DFT results

compound  method  remark  result
Sb$_2$Te(0001) grown on LaB$_6$(111)  r²SCAN+rVV10  -  ideal work of separation (W$_{sep}$) 0.58 J m-2; shortest nearest-neighbor distance across the interface 2.37 Å; work function of Sb$_2$Te minus that of LaB$_6$ 0.74 eV
Be(0001) grown on NbGa$_3$(001)  r²SCAN+rVV10  -  ideal work of separation (W$_{sep}$) 2.91 J m-2; shortest nearest-neighbor distance across the interface 2.31 Å; work function of Be minus that of NbGa$_3$ 0.986 eV
Sn(110) grown on Ni$_3$P(110)  r²SCAN+rVV10  -  ideal work of separation (W$_{sep}$) 2.06 J m-2; shortest nearest-neighbor distance across the interface 2.50 Å; work function of Sn minus that of Ni$_3$P -0.33 eV
Pnma PrScO3(001) on F-43m InP(110)  r²SCAN+rVV10  -  ideal work of separation (W$_{sep}$) 1.37 J m-2; shortest nearest-neighbor distance across the interface 2.15 Å; interface dipole potential -1.53 eV
GdAlO$_3$(100) grown on CsS(101)  r²SCAN+rVV10  -  ideal work of separation (W$_{sep}$) 0.757 J m-2; shortest nearest-neighbor distance across the interface 2.80 Å; interface dipole potential 3.20 eV
In(101) grown on AgCu$_2$PS$_4$(010)  r²SCAN+rVV10  this method failed a lab check: work of separation  ideal work of separation (W$_{sep}$) 0.446 J m-2
Ti$_2$AlC(0001) grown on LaZn(111)  r²SCAN+rVV10  -  ideal work of separation (W$_{sep}$) 2.99 J m-2; shortest nearest-neighbor distance across the interface 2.73 Å; work function of Ti$_2$AlC minus that of LaZn 1.38 eV
ZrGe$_2$(010) grown on Ta$_2$Te$_3$(20$\bar{1}$)  r²SCAN+rVV10  -  ideal work of separation (W$_{sep}$) 1.24 J m-2; shortest nearest-neighbor distance across the interface 2.70 Å
δ-MoN-type MoN(10$\bar{1}$1)–Pt$_3$Sn(111) interface  r²SCAN+rVV10  -  separation work 2.74 J m-2; W$_{adh}$ (upper limit 2 × metal surface energy) 2.74 J m-2; interlayer distance at the interface 2.10 Å
TiGe$_2$(001) grown on ScRh$_3$(111), lattice match 2  r²SCAN+rVV10  -  ideal work of separation (W$_{sep}$) 4.24 J m-2; shortest nearest-neighbor distance across the interface 2.46 Å; work function of TiGe$_2$ minus that of ScRh$_3$ 0.0643 eV
GaP(110) grown on Gd$_2$O$_3$(110)  r²SCAN+rVV10  -  ideal work of separation (W$_{sep}$) 1.57 J m-2; shortest nearest-neighbor distance across the interface 1.90 Å; interface dipole potential 2.94 eV
AlInAs$_2$(100) [zincblende (110)] grown on cubic ZrO$_2$(110)  r²SCAN+rVV10  -  ideal work of separation (W$_{sep}$) 1.21 J m-2; shortest nearest-neighbor distance across the interface 1.72 Å; interface dipole potential 2.46 eV
W$_5$Si$_3$(110) grown on Bi$_2$Al$_4$O$_9$(100), lattice match 2  r²SCAN+rVV10  this method failed a lab check: work of separation  ideal work of separation (W$_{sep}$) 2.07 J m-2
MnP-type NiGe(111)–Au(001) interface  r²SCAN+rVV10  -  separation work 2.26 J m-2; W$_{adh}$ (upper limit 2 × metal surface energy) 2.26 J m-2; interlayer distance at the interface 1.88 Å
ilmenite-type ZnTiO$_3$(10$\bar{1}$4)–Ni(111) interface  r²SCAN+rVV10  this method failed a lab check: a work of adhesion's change between two substrates  separation work 1.56 J m-2; W$_{adh}$ (upper limit 2 × metal surface energy) 1.56 J m-2; angle of contact 112 deg
Im-3m Ta(110) on Fm-3m MgO(100), fit 2  r²SCAN+rVV10  this method failed a lab check: work of separation  ideal work of separation (W$_{sep}$) 0.867 J m-2